Simulation summary

Q: What does r2SCAN+rVV10 shifted to the HSE06 gap give for PdSrTe (I41md)?
A: The refractive index perpendicular to the c axis at 589 nm is 3.80 and the c-axis refractive index at 589 nm is 4.56.